Calculated properties

At the r2SCAN level, half-Heusler HoPtSb (at 600 K) shows a phonon thermal conductivity of 2.9 W/m-K, a κL (isotopically pure) of 2.9 W/m-K, a polycrystalline lattice thermal conductivity (100 nm grain size) of 2.2 W/m-K, a thermal diffusivity of the lattice of 1.7 mm²/s, a CV/V of 1.76 MJ/(m³ K) and a Cv-weighted anharmonic phonon linewidth as % of frequency of 1.9. According to r2SCAN, LuNi2Be3 (P6/mmm) has a ⟨q_Bader⟩(Lu) of 1.53 e, a ⟨q_Bader⟩(Ni) of -2.67 e and a ⟨q_Bader⟩(Be) of 1.27 e. According to r2SCAN, a (01-12)-oriented Pd5Zn2In2 surface (P-3m1) has an E_surf of 1.10 J/m^2. At the a dielectric-dependent hybrid + SOC level, a β-In0.25Ga1.75O3/β-Ga2O3 heterostructure, pseudomorphic on β-Al0.5In0.5GaO3(001) (remark: this method failed a lab check: barrier for holes) shows a valence band offset ΔEv (positive if lower in the second layer) of -0.0552 eV.